## Ac2Pa2O7 (space group Fd-3m, #227)
DFT-r2SCAN results
actinium 6d occupation number per atom: 1.0
centre of gravity of the occupied Ac 6d states with respect to the top of the valence band: -5.76 eV
actinium 5f occupation number per atom: 0.4
centre of gravity of the occupied Ac 5f states with respect to the top of the valence band: -4.98 eV
protactinium 6d occupation number per atom: 1.6
centre of gravity of the occupied Pa 6d states with respect to the top of the valence band: -5.74 eV

## Ba7In3N2 (space group Cmmm)
DFT-r2SCAN results
nitrogen 2p occupation number per atom: 4.7
mean energy of the filled nitrogen 2p states measured from the Fermi level: -1.47 eV

## AcFeTh2N5 (space group I4/mcm, #140)
DFT-r2SCAN results
thorium 6d occupation number per atom: 1.6
mean energy of the filled thorium 6d states measured from the Fermi level: -3.52 eV
thorium 5f occupation number per atom: 0.7
mean energy of the filled thorium 5f states measured from the Fermi level: -2.43 eV
nitrogen 2p occupation number per atom: 3.9
mean energy of the filled nitrogen 2p states measured from the Fermi level: -3.07 eV

## C9H14Cl3HgN (space group Ama2, #40)
r2SCAN+rVV10 results
carbon 2p occupation number per atom: 3.0
centre of gravity of the occupied C 2p states with respect to the top of the valence band: -4.40 eV
chlorine 3p occupation number per atom: 5.6
centre of gravity of the occupied Cl 3p states with respect to the top of the valence band: -1.25 eV

## NbIrIn (space group P-62m)
DFT-r2SCAN results
indium 5p occupation number per atom: 2.3
mean energy of the filled indium 5p states measured from the Fermi level: -3.90 eV

## ScNiRhSi3 (space group I4/mmm, #139)
DFT-r2SCAN results
silicon 3p occupation number per atom: 2.9
mean energy of the filled silicon 3p states measured from the Fermi level: -4.00 eV

## HfMnCu4 (space group F-43m, #216)
DFT-r2SCAN results
hafnium 5d occupation number per atom: 3.4
mean energy of the filled hafnium 5d states measured from the Fermi level: -2.67 eV
manganese 3d occupation number per atom: 5.4
mean energy of the filled manganese 3d states measured from the Fermi level: -3.49 eV
copper 3d occupation number per atom: 9.7
mean energy of the filled copper 3d states measured from the Fermi level: -3.38 eV

## CeMoO4Cl (space group P2_1/c, #14)
r2SCAN+U results
oxygen 2p occupation number per atom: 4.7
centre of gravity of the occupied O 2p states with respect to the top of the valence band: -4.40 eV
chlorine 3p occupation number per atom: 5.5
centre of gravity of the occupied Cl 3p states with respect to the top of the valence band: -3.05 eV